crystal & symmetry & system & functional & remark & result \\
\hline
BaAg2Cl8 & I422 & - & r²SCAN+rVV10 & - & hole effective mass in the ab plane 4.4 m0; hole eff. mass (c direction) 3.0 m0 \\
Rb2CuFe(CN)6 & I4/mmm, tetragonal & - & DFT-HSE06 & - & calculated minimum direct band gap 3.68 eV \\
YbSeO4 & Cmcm, orthorhombic & - & DFT-r2SCAN & - & electric field gradient (EFG) Vzz at selenium nuclei -1.21 ×10²¹ V/m²; ηQ(Se) 0.33 \\
Sr2N & R-3m, rhombohedral & (0001) surface plane, top layer Sr, then N & r²SCAN+rVV10 & - & γ_surf 0.46 J/m^2 \\
BaIn2Se4 & Fddd & In on Ba's site, site 8a at 0.12 0.12 0.12 & r²SCAN+rVV10 with HSE06 band edges & - & photoluminescence linewidth at 300 K for recombination of a conduction-band electron with the defect in charge state 0 0.37 eV \\
HfNb8B12 & Immm & - & DFT-r2SCAN & - & net spin moment 0.00 μB per atom \\
glassy Sr0.2Ti0.2O0.6 & - & electrons trapped by the film itself & DFT-HSE06 & this method missed its lab check; a learned potential made the glass & 1σ site-to-site variation in the vertical trap level above EV, charge state change -1 to 0 0.13 eV; 1σ site-to-site variation in the vertical trap level above EV, charge state change -2 to -1 0.09 eV \\
PdAu3 & I4/mmm, tetragonal & - & DFT (LDA) & - & density of states within about 0.2 eV of the Fermi energy 0.321 states/eV per atom; average vF 9.354 10⁵ m/s \\
LiSrN & P4_2/mmc, tetragonal & at 300 K & DFT-r2SCAN & - & intragrain lattice thermal conductivity along a for a grain size of 100 nm 10 W m⁻¹ K⁻¹; grain-interior phonon thermal conductivity parallel to b at 100 nm grain size 10 W m⁻¹ K⁻¹; κL ∥ c (within one 100 nm grain) 5.3 W m⁻¹ K⁻¹ \\
ErNi4As2 & P4_2/mnm, tetragonal & - & DFT-r2SCAN & - & G 70 GPa; modulus of elasticity in tension 183 GPa \\
Pm-3m CsBr (110) on a P6_3/mmc CaIn2P2 (0001) substrate & - & - & r²SCAN+rVV10 & - & work of separation 0.377 J/m^2; shortest nearest-neighbor distance across the interface 2.75 angstrom; interfacial dipole energy -2.35 eV \\
HfZrMoS6 & P312, trigonal & - & r²SCAN+D3(BJ) & doubtful: the cell and its end members may not have kept one structure & ΔH_mix relative to HfZr2S6 (P-31m) and HfMo2S6 (P-31m) 68.44 meV atom⁻¹ \\
CrNi3Sb4 & P-3m1 & - & DFT-r2SCAN & - & calculated energy gap including spin-orbit interaction 0.00 eV \\
NiMoO4 & Cmcm, orthorhombic & at 300 K & r²SCAN+U & - & median free path ℓ of the phonons that carry heat 43 nm; median group velocity vg of the heat carriers 2.9 km/s; median lifetime of heat-carrying phonons 13 ps \\
TbCl2F & C2/c, monoclinic & - & DFT-r2SCAN & - & me* along b 1.3 m0; effective mass of electrons at an angle of 4° to the crystallographic c axis 1.9 m0; CB effective mass me* at 4° from the a* direction 4.5 m0 \\
LiCuP3O9 & P2_12_12_1, orthorhombic & - & DFT-HSE06 & - & calculated minimum direct band gap 4.52 eV \\
BaPtSi2P & I4mm, tetragonal & - & DFT-PBEsol & - & crystallographic density Dx 7.37 g/cc; energy above the convex hull of competing phases 28 meV atom⁻¹; DOS at EF 0.23 per eV per atom \\
Sr2Cu3Co2N3 & Pmmm, orthorhombic & - & DFT-r2SCAN & the magnetic order is undecided & site magnetic moment (max.) 1.70 μB; saturation magnetic polarisation Js 0.03 T; abs(P(EF)) 64 %; min(E_non-FM) − EFM 0.0 meV per magnetic atom \\
GdScO3 & P6_3/mmc, hexagonal & - & PBEsol+SOC & doubtful & harmonic average of the effective mass of holes over crystal directions 1.636 m0 \\
Bi3Te2S & P-3m1 & - & r²SCAN+rVV10 & - & 11 component of the elastic stiffness tensor in Voigt notation 77.5 GPa; 12 component of the elastic stiffness tensor in Voigt notation 25.2 GPa; 13 component of the elastic stiffness tensor in Voigt notation 22.9 GPa; 33 component of the elastic stiffness tensor in Voigt notation 32.9 GPa; 44 component of the elastic stiffness tensor in Voigt notation 22.1 GPa; 14 component of the elastic stiffness tensor in Voigt notation 12.7 GPa \\
ZrIrPt2 & P4/mmm, tetragonal & - & DFT-r2SCAN & - & atomic volume 15.9 Å^3/atom \\
NiZrF6 & R-3m, rhombohedral & on the lattice of PdZrF6 & DFT-r2SCAN & doubtful: it relaxed to a cell whose proportions differ from the given one's by over 8%; without LO-TO splitting & highest phonon wavenumber at q = 0 (without LO–TO splitting) 697 cm-1 \\
YNiSi & I4_1md, tetragonal & - & DFT-r2SCAN & - & average energy of a set of vacancies 2.32 eV \\
CuNbO3 & P21/c & - & DFT-r2SCAN & - & frequency ω of the strongest infrared-active mode 206 cm-1; intensity of the strongest IR band 1428 km/mol; ΣI_IR 8369 km/mol; highest polar LO phonon frequency 776 cm-1 \\
PtSeS & P3m1, trigonal & conduction electrons & HSE06 + SOC & - & Seebeck coefficient S at T = 900 K and doping concentration 1e+18 cm⁻³ -214 μV/K; Seebeck coefficient S at T = 900 K and doping concentration 1e+19 cm⁻³ -444 μV/K; Seebeck coefficient S at T = 900 K and doping concentration 1e+20 cm⁻³ -347 μV/K; Seebeck coefficient S at T = 900 K and doping concentration 1e+21 cm⁻³ -175 μV/K \\
Cr2As & P4/nmm, tetragonal & (110) surface plane, top layer a half layer of Cr, then CrAs & DFT-r2SCAN & - & local moment on the chromium atoms nearest the surface 3.51 μB \\
KCdIrH6 & F-43m, cubic & - & DFT-r2SCAN & - & lowest optical-branch frequency at the BZ center (negative for an imaginary mode) 15.66 cm-1 \\
Mn6Co5Ge & Cmmm, orthorhombic & - & r²SCAN+DMFT at 600 K with a fixed double counting & - & DMFT magnetic-ion character of the band-edge states (lesser of the two edge values, 0 if there is no gap or a broad band defines it) 0.00 %; mean long-time local moment on manganese in dynamical mean-field theory 3.12 μB \\
C12H12Cl3FN4O3S & P1, triclinic & - & r²SCAN + SOC & - & valence-band spin splitting Δv 1 meV; conduction-band spin splitting 0.00 meV \\
ScZrGe4 & Amm2 & - & DFT-r2SCAN & - & occupation n_3d per Sc atom 2.0; centre of gravity of the occupied Sc 3d states with respect to the Fermi energy -2.07 eV; occupation n_4d per Zr atom 3.2; centre of gravity of the occupied Zr 4d states with respect to the Fermi energy -2.46 eV; occupation n_4s per Ge atom 1.4; centre of gravity of the occupied Ge 4s states with respect to the Fermi energy -8.58 eV \\
SrPdGa3 & I4mm, tetragonal & - & DFT-r2SCAN & - & Drude plasma frequency 5.78 eV; rms Fermi velocity ⟨v_F²⟩^(1/2) 8.32 ×10⁵ m/s; resistivity–mean free path product (ρλ) 12.6 ×10⁻¹⁶ Ω m²; smallest principal plasma frequency 5.23 eV; ωp,max 6.04 eV; ρ × λ (best axis) 11.3 ×10⁻¹⁶ Ω m² \\
β-Si3N4 & - & interstitial Ta (Ta_{i}) diffusion, q = +2, unpaired electrons: 3 & DFT-HSE06 & this method missed its lab check & activation energy for migration along [0 0 1] 1.83 eV \\